Simulation summary

| Formula | Symmetry | Method | Result |
|---|---|---|---|
| VSi₃C₃H₂S₂ | P3m1 | r²SCAN | unit-cell volume 139.0 Å³; number of formula units Z 1 |
| LaMnSb2 | P4/nmm | PBEsol | unit-cell volume (Z = 2) 197.5 Å³ |
| Mg₂OsH₄ | Cmcm | r2SCAN+rVV10 | unit-cell volume 280.8 Å³; number of atoms in the cell 28 |
| Li₂Nb₂Se₃S | P3m1 | PBEsol | unit-cell volume (8 atoms) 137.0 Å³ |
| PdAu₃Al₂ | C2/m | r²SCAN | unit-cell volume 388.1 Å³; number of atoms in the cell 24 |
| AlLa | Pm-3m | AM05 | unit-cell volume (2 atoms) 52.82 Å³; volume per atom 26.41 Å³ |
| HfNiCuSi2 | I-4m2 | HISS | unit-cell volume (10 atoms) 135.6 Å³ |
| AlBP₂ | Amm2 | rev-vdW-DF2 | unit-cell volume (Z = 2) 153.1 Å³; volume per atom 19.14 Å³ |